DFT results

YFe2Al2 (I4/mmm) by r²SCAN -> net moment 0.00 μB/formula unit
KBICl3 (Cm) by r2SCAN+rVV10 -> net moment 0.00 μB/formula unit
Dy2TeS2 (Immm) by HSE06 (remark: 4f moments left out) -> net moment 0.00 μB/formula unit
Mn3MgSe3Te (P3m1) by PBEsol (remark: not the ground state) -> net moment 14.83 μB/formula unit
ZrSnBr6 (R-3) by r2SCAN+rVV10 -> net moment 0.00 μB/formula unit
CuNiRh (Fmm2) by LDA (remark: doubtful; another spin order may be lower) -> net moment 0.94 μB/formula unit
Au7Pd2P (Cmcm) by r²SCAN -> net moment 0.00 μB/formula unit
CrFePt2 (I-4m2) by r²SCAN -> net moment 0.21 μB/formula unit
IrCo2Ta (I-4m2) by r²SCAN -> net moment 2.6 μB/formula unit
BaPbTeO6 (P312) by r²SCAN -> net moment 0.00 μB/formula unit
Ga2CdHg4Te8 (I-4m2) by r2SCAN+rVV10 -> net moment 0.00 μB/formula unit
CaC4O4 (I4/mcm) by r²SCAN -> net moment 0.00 μB/formula unit
Al3Fe7 (C2/m) by r²SCAN -> net moment 17.16 μB/formula unit
MnCdP (P4/nmm) by WC (remark: another spin order may be lower) -> net moment 3.18 μB/formula unit
Ti3Mn3N (Fd-3m) by r²SCAN -> net moment 1.10 μB/formula unit
Li2SrNbF8 (I-4) by r²SCAN -> net moment 1.00 μB/formula unit
MnBi2Tl2Se5 (R-3m) by r2SCAN+rVV10 (remark: the magnetic order is undecided) -> net moment 0.00 μB/formula unit
Zn4TiO5 (P21/c) by r2SCAN+U -> net moment 0.00 μB/formula unit
Al2Ru2Si (I4/mmm) by r²SCAN -> net moment 0.00 μB/formula unit
FeAcBaO4 (I4mm) by r2SCAN+U -> net moment 0.00 μB/formula unit
MoSn2O6 (P2_1/c) by HSE06 -> net moment 0.00 μB/formula unit
ZrSCl (Pmmn) by r2SCAN+rVV10 -> net moment 0.00 μB/formula unit
Pa2MnO6 (I4/mmm) by r2SCAN+U -> net moment 0.00 μB/formula unit
LaBaO2 (C2/m) by r²SCAN -> net moment 0.00 μB/formula unit
PdCo5 (Amm2) by PBEsol (remark: another spin order may be lower) -> net moment 8.67 μB/formula unit
Sn2AgTlTe2 (P3m1) by r2SCAN+rVV10 -> net moment 0.00 μB/formula unit
CuZr2Sb3 (P-4m2) by r²SCAN -> net moment 0.00 μB/formula unit
Mn3CoSn4 (P4/mmm) by LDA (remark: another spin order may be lower) -> net moment 10.48 μB/formula unit
L12 Pd3Y by RPBE -> net moment 0.00 μB/formula unit
PtBa2O2 (I4/mmm) by r²SCAN -> net moment 0.00 μB/formula unit
Ru2LaAsN (Cmcm) by r²SCAN -> net moment 0.00 μB/formula unit
Li3BC2 (C2/m) by r²SCAN -> net moment 0.00 μB/formula unit